DFT results

Task: estimate the r²SCAN result for CoYP (No. 194).
Answer: energy above hull 165 meV/atom, cohesive energy 5.16 eV/atom, states at Fermi level 0.57 per eV per atom, unenhanced Sommerfeld coefficient 4.02 mJ/(mol K²) and density 5.87 g/cm³

Task: estimate the PBEsol+DMFT result for Co4Pt5 (I4/mmm).
Answer: electronic heat capacity coefficient γ 130.41 mJ/(mol K²)

Q: What does PBEsol+DMFT give for CrZr6Sb2 (No. 189)?
A: The electronic heat capacity coefficient γ is 17.892 mJ/(mol K²).

Q: What does r²SCAN give for Ga2Cu5Ni (No. 55)?
A: The energy above hull is 28 meV/atom, the cohesive energy is 3.86 eV/atom, the states at Fermi level is 0.36 per eV per atom, the unenhanced Sommerfeld coefficient is 6.80 mJ/(mol K²) and the density is 8.97 g/cm³.